| Formula | Symmetry | System | Method | Remark | Result |
|---|---|---|---|---|---|
| SrPTe₃ | P2₁/c, monoclinic | Se_P | r2SCAN+rVV10 with HSE06 band edges | further charges may be stable | ZPL (h⁺ capture at q = -1) 1.04 eV; structural relaxation energy after a defect of charge -1 captures a hole 0.44 eV; ⟨ħω⟩ (h⁺ capture, initial q = -1) 13 meV; classical barrier for nonradiative hole capture in charge state -1 0.20 eV; vertical emission energy for radiative hole capture by the -1 state 0.60 eV; emission linewidth at room temperature for hole capture by the -1 charge state 0.36 eV |
| GaPoBr | P21/c | Ni on Ga's site | r2SCAN+rVV10 with HSE06 band edges | further charges may be stable | no-phonon line energy for electron trapping by the defect in charge state 0 1.48 eV; reorganisation energy λ for electron capture by a centre of charge 0 0.42 eV; average phonon energy for electron capture in charge state 0 14 meV; HR factor S, lower limit (e⁻ capture, charge state 0) 29.9; classical barrier for nonradiative electron capture in the 0 charge state 0.67 eV; photoluminescence peak energy for radiative recombination of a conduction-band electron with the defect in charge state 0 1.06 eV |
| orthorhombic-I HfO2 | Pbca | Ni on Hf's site | r2SCAN with HSE06 band edges | further charges may be stable | no-phonon line energy for electron trapping by the defect in charge state -1 4.13 eV; reorganisation energy λ for electron capture by a centre of charge -1 0.87 eV; average phonon energy for electron capture in charge state -1 56 meV; HR factor S, lower limit (e⁻ capture, charge state -1) 15.4; classical barrier for nonradiative electron capture in the -1 charge state 3.06 eV; photoluminescence peak energy for radiative recombination of a conduction-band electron with the defect in charge state -1 3.26 eV |
| olivine-type Mg2SiS4 | Pnma | S on Si's site | r2SCAN with HSE06 band edges | - | ZPL (h⁺ capture at q = -1) 2.29 eV; structural relaxation energy after a defect of charge -1 captures a hole 0.98 eV; vertical emission energy for radiative hole capture by the -1 state 1.31 eV; emission linewidth at room temperature for hole capture by the -1 charge state 0.55 eV |
| BiNbO4 | P-1 | Nb vacancy, site 2i at 0.26 0.67 0.18 | r2SCAN with HSE06 band edges | further charges may be stable | no-phonon line energy for electron trapping by the defect in charge state -1 2.33 eV; reorganisation energy λ for electron capture by a centre of charge -1 1.25 eV; average phonon energy for electron capture in charge state -1 96 meV; 300 K emission peak width (FWHM) for capture of a CBM electron by the -1 charge state 0.84 eV |
| gamma-tellurium(IV) oxide | - | Nb_Te | r2SCAN with HSE06 band edges | further charges may be stable | ZPL (h⁺ capture at q = -1) 2.26 eV; structural relaxation energy after a defect of charge -1 captures a hole 1.12 eV; vertical emission energy for radiative hole capture by the -1 state 1.14 eV; emission linewidth at room temperature for hole capture by the -1 charge state 0.61 eV |
| CaFe2O4-type strontium yttrate | - | v_Y, Wyckoff site 4c, atomic coordinates 0.08, 0.25, 0.39 | HSE06 hybrid DFT | further charges may be stable | no-phonon line energy for electron trapping by the defect in charge state -2 3.82 eV; reorganisation energy λ for electron capture by a centre of charge -2 1.22 eV; average phonon energy for electron capture in charge state -2 46 meV; HR factor S, lower limit (e⁻ capture, charge state -2) 26.8; classical barrier for nonradiative electron capture in the -2 charge state 1.39 eV; photoluminescence peak energy for radiative recombination of a conduction-band electron with the defect in charge state -2 2.60 eV |
| MgY₂Se₄ | Fd3̄m, cubic | Fe_Mg | r2SCAN+rVV10 with HSE06 band edges | - | no-phonon line energy for electron trapping by the defect in charge state +1 1.24 eV; reorganisation energy λ for electron capture by a centre of charge +1 0.39 eV; average phonon energy for electron capture in charge state +1 25 meV; HR factor S, lower limit (e⁻ capture, charge state +1) 15.7; classical barrier for nonradiative electron capture in the +1 charge state 0.45 eV; photoluminescence peak energy for radiative recombination of a conduction-band electron with the defect in charge state +1 0.84 eV |
| rutile GeO2 | P42/mnm | S on O's site | r2SCAN with HSE06 band edges | - | no-phonon line energy for electron trapping by the defect in charge state +1 2.26 eV |
| strontium pentafluoroaluminate (SrAlF₅) | P2₁/c, monoclinic | Srᵢ | r2SCAN with HSE06 band edges | further charges may be stable | ZPL (h⁺ capture at q = +1) 8.39 eV; structural relaxation energy after a defect of charge +1 captures a hole 1.11 eV; ⟨ħω⟩ (h⁺ capture, initial q = +1) 52 meV; lower limit of the Huang-Rhys parameter for hole capture at q = +1 21.5; vertical emission energy for radiative hole capture by the +1 state 7.28 eV |
| clinoenstatite (MgSiO3) | P21/c | Mg vacancy, site 4e at 0.24 0.01 0.46 | r2SCAN with HSE06 band edges | - | no-phonon line energy for electron trapping by the defect in charge state -1 3.85 eV; reorganisation energy λ for electron capture by a centre of charge -1 1.42 eV; average phonon energy for electron capture in charge state -1 86 meV; HR factor S, lower limit (e⁻ capture, charge state -1) 16.4; classical barrier for nonradiative electron capture in the -1 charge state 1.04 eV; photoluminescence peak energy for radiative recombination of a conduction-band electron with the defect in charge state -1 2.43 eV |
| HgMg₃Se₄ | Pmn2₁, orthorhombic | Seᵢ | r2SCAN+rVV10 with HSE06 band edges | further charges may be stable | no-phonon line energy for electron trapping by the defect in charge state +2 2.05 eV; reorganisation energy λ for electron capture by a centre of charge +2 1.30 eV; average phonon energy for electron capture in charge state +2 20 meV; HR factor S, lower limit (e⁻ capture, charge state +2) 66.5; classical barrier for nonradiative electron capture in the +2 charge state 0.11 eV; photoluminescence peak energy for radiative recombination of a conduction-band electron with the defect in charge state +2 0.75 eV |
| MgCaSe₂ | R3̄m, rhombohedral | Li_Ca | r2SCAN with HSE06 band edges | further charges may be stable | no-phonon line energy for electron trapping by the defect in charge state 0 3.17 eV |
| Ag2ZnGeSe4 | I-4 | Zn vacancy | r2SCAN with HSE06 band edges | further charges may be stable | no-phonon line energy for electron trapping by the defect in charge state 0 0.94 eV; reorganisation energy λ for electron capture by a centre of charge 0 1.58 eV; average phonon energy for electron capture in charge state 0 12 meV; HR factor S, lower limit (e⁻ capture, charge state 0) 136.5; classical barrier for nonradiative electron capture in the 0 charge state 0.06 eV |
| wurtz-stannite MgCu₂SiS₄ | - | Si_Mg | r2SCAN with HSE06 band edges | further charges may be stable | no-phonon line energy for electron trapping by the defect in charge state +1 1.99 eV; reorganisation energy λ for electron capture by a centre of charge +1 0.56 eV; average phonon energy for electron capture in charge state +1 35 meV; HR factor S, lower limit (e⁻ capture, charge state +1) 16.0; classical barrier for nonradiative electron capture in the +1 charge state 0.90 eV; photoluminescence peak energy for radiative recombination of a conduction-band electron with the defect in charge state +1 1.43 eV |
| Pt₂BaS₃ | P4₁2₁2, tetragonal | F_S, Wyckoff position 8b at (0.17, 0.26, 0.75) | r2SCAN with HSE06 band edges | further charges may be stable | no-phonon line energy for electron trapping by the defect in charge state +1 1.08 eV; reorganisation energy λ for electron capture by a centre of charge +1 0.54 eV; photoluminescence peak energy for radiative recombination of a conduction-band electron with the defect in charge state +1 0.54 eV; 300 K emission peak width (FWHM) for capture of a CBM electron by the +1 charge state 0.40 eV |
| spinel indium zinc sulfide | - | S_In | r2SCAN with HSE06 band edges | - | no-phonon line energy for electron trapping by the defect in charge state +1 1.24 eV; reorganisation energy λ for electron capture by a centre of charge +1 1.20 eV; average phonon energy for electron capture in charge state +1 15 meV; HR factor S, lower limit (e⁻ capture, charge state +1) 80.2; classical barrier for nonradiative electron capture in the +1 charge state 0.00 eV |
| LiSi₂N₃ | Cmc2₁, orthorhombic | v_N, on the 4a site, fractional coordinates 0, 0.23, 0.57 | r2SCAN with HSE06 band edges | further charges may be stable | ZPL (h⁺ capture at q = 0) 3.92 eV; structural relaxation energy after a defect of charge 0 captures a hole 1.08 eV; ⟨ħω⟩ (h⁺ capture, initial q = 0) 69 meV; lower limit of the Huang-Rhys parameter for hole capture at q = 0 15.7; classical barrier for nonradiative hole capture in charge state 0 1.85 eV; vertical emission energy for radiative hole capture by the 0 state 2.83 eV |
| strontium disulfide (SrS₂) | I4/mcm, tetragonal | F_S | r2SCAN with HSE06 band edges | further charges may be stable | no-phonon line energy for electron trapping by the defect in charge state 0 2.04 eV; reorganisation energy λ for electron capture by a centre of charge 0 0.67 eV; average phonon energy for electron capture in charge state 0 26 meV; HR factor S, lower limit (e⁻ capture, charge state 0) 25.8; classical barrier for nonradiative electron capture in the 0 charge state 0.71 eV; photoluminescence peak energy for radiative recombination of a conduction-band electron with the defect in charge state 0 1.37 eV |
| CuY₃SiS₇ | P6₃, hexagonal | v_Y | r2SCAN with HSE06 band edges | further charges may be stable | no-phonon line energy for electron trapping by the defect in charge state -2 1.40 eV; reorganisation energy λ for electron capture by a centre of charge -2 0.34 eV; average phonon energy for electron capture in charge state -2 24 meV; HR factor S, lower limit (e⁻ capture, charge state -2) 13.9; classical barrier for nonradiative electron capture in the -2 charge state 0.83 eV; photoluminescence peak energy for radiative recombination of a conduction-band electron with the defect in charge state -2 1.06 eV |
| monoclinic zirconium oxide | - | Ag_Zr | HSE06 hybrid DFT | - | ZPL (h⁺ capture at q = -3) 2.83 eV; structural relaxation energy after a defect of charge -3 captures a hole 1.10 eV; ⟨ħω⟩ (h⁺ capture, initial q = -3) 57 meV; lower limit of the Huang-Rhys parameter for hole capture at q = -3 19.2; classical barrier for nonradiative hole capture in charge state -3 0.68 eV; vertical emission energy for radiative hole capture by the -3 state 1.73 eV |
| magnesium germanium nitride (MgGeN₂) | I4̄2d, tetragonal | Mg_Ge | r2SCAN with HSE06 band edges | further charges may be stable | no-phonon line energy for electron trapping by the defect in charge state -1 2.13 eV; reorganisation energy λ for electron capture by a centre of charge -1 0.58 eV; average phonon energy for electron capture in charge state -1 67 meV; HR factor S, lower limit (e⁻ capture, charge state -1) 8.7; classical barrier for nonradiative electron capture in the -1 charge state 1.03 eV; photoluminescence peak energy for radiative recombination of a conduction-band electron with the defect in charge state -1 1.55 eV |
| PtSi₃As₂ | P1, triclinic | v_As, on the 1a site, fractional coordinates 0.94, 0.56, 0.59 | r2SCAN with HSE06 band edges | further charges may be stable | ZPL (h⁺ capture at q = -1) 0.40 eV; structural relaxation energy after a defect of charge -1 captures a hole 0.17 eV; ⟨ħω⟩ (h⁺ capture, initial q = -1) 18 meV; lower limit of the Huang-Rhys parameter for hole capture at q = -1 9.0; classical barrier for nonradiative hole capture in charge state -1 0.08 eV; vertical emission energy for radiative hole capture by the -1 state 0.23 eV |
| Bi₂La₄O₉ | P1, triclinic | N_O, on the 1a site, fractional coordinates 0.82, 0.83, 0.17 | r2SCAN with HSE06 band edges | - | no-phonon line energy for electron trapping by the defect in charge state 0 2.41 eV |
| tetragonal perovskite strontium hafnium oxide | - | v_Sr | r2SCAN with HSE06 band edges | The perfect crystal gains by a distortion that a defect or a carrier set off in another calculation, so it is probably unstable at 0 K, and these numbers are for the undistorted form | no-phonon line energy for electron trapping by the defect in charge state -1 4.68 eV; reorganisation energy λ for electron capture by a centre of charge -1 1.26 eV; average phonon energy for electron capture in charge state -1 49 meV; HR factor S, lower limit (e⁻ capture, charge state -1) 25.7; classical barrier for nonradiative electron capture in the -1 charge state 2.31 eV; photoluminescence peak energy for radiative recombination of a conduction-band electron with the defect in charge state -1 3.42 eV |
| stannite HgCu₂SiTe₄ | - | P_Si | HSE06 hybrid DFT | - | ZPL (h⁺ capture at q = 0) 0.65 eV; structural relaxation energy after a defect of charge 0 captures a hole 0.20 eV; ⟨ħω⟩ (h⁺ capture, initial q = 0) 13 meV |
| perovskite TmLaO₃ | - | Zr_La | r2SCAN with HSE06 band edges | - | ZPL (h⁺ capture at q = 0) 4.94 eV; structural relaxation energy after a defect of charge 0 captures a hole 1.15 eV; ⟨ħω⟩ (h⁺ capture, initial q = 0) 56 meV; lower limit of the Huang-Rhys parameter for hole capture at q = 0 20.7; classical barrier for nonradiative hole capture in charge state 0 3.13 eV; vertical emission energy for radiative hole capture by the 0 state 3.79 eV |
| Sr₅Ge₂N₆ | C2/c, monoclinic | C_N, 8f site at (0.22, 0.07, 0.44) | r2SCAN with HSE06 band edges | - | ZPL (h⁺ capture at q = -1) 1.44 eV; structural relaxation energy after a defect of charge -1 captures a hole 0.61 eV; ⟨ħω⟩ (h⁺ capture, initial q = -1) 48 meV; lower limit of the Huang-Rhys parameter for hole capture at q = -1 12.6; classical barrier for nonradiative hole capture in charge state -1 0.28 eV; vertical emission energy for radiative hole capture by the -1 state 0.83 eV |
| tetragonal zinc diphosphide | - | v_Zn | r2SCAN with HSE06 band edges | further charges may be stable | no-phonon line energy for electron trapping by the defect in charge state -1 1.11 eV; reorganisation energy λ for electron capture by a centre of charge -1 0.14 eV; average phonon energy for electron capture in charge state -1 27 meV; HR factor S, lower limit (e⁻ capture, charge state -1) 5.2; classical barrier for nonradiative electron capture in the -1 charge state 1.67 eV; photoluminescence peak energy for radiative recombination of a conduction-band electron with the defect in charge state -1 0.97 eV |
| calcium gallium sulfide (CaGa₂S₄) | Fddd, orthorhombic | S_Ga, Wyckoff position 32h (0.12, 0.26, 0.75) | r2SCAN with HSE06 band edges | - | no-phonon line energy for electron trapping by the defect in charge state 0 1.98 eV; reorganisation energy λ for electron capture by a centre of charge 0 0.52 eV; average phonon energy for electron capture in charge state 0 27 meV; HR factor S, lower limit (e⁻ capture, charge state 0) 19.4; classical barrier for nonradiative electron capture in the 0 charge state 1.04 eV; photoluminescence peak energy for radiative recombination of a conduction-band electron with the defect in charge state 0 1.47 eV |
| Sn₃TiO₈ | Immm, orthorhombic | Sb_Sn, Wyckoff position 2b at (0, 0.5, 0.5) | HSE06 hybrid DFT | further charges may be stable | ZPL (h⁺ capture at q = 0) 3.08 eV; structural relaxation energy after a defect of charge 0 captures a hole 0.87 eV; ⟨ħω⟩ (h⁺ capture, initial q = 0) 78 meV; lower limit of the Huang-Rhys parameter for hole capture at q = 0 11.1; classical barrier for nonradiative hole capture in charge state 0 1.41 eV; vertical emission energy for radiative hole capture by the 0 state 2.21 eV |
| ThRb₂F₆ | P6̄2m, hexagonal | Fᵢ | r2SCAN with HSE06 band edges | - | no-phonon line energy for electron trapping by the defect in charge state 0 6.54 eV; reorganisation energy λ for electron capture by a centre of charge 0 2.82 eV; photoluminescence peak energy for radiative recombination of a conduction-band electron with the defect in charge state 0 3.72 eV; 300 K emission peak width (FWHM) for capture of a CBM electron by the 0 charge state 1.02 eV |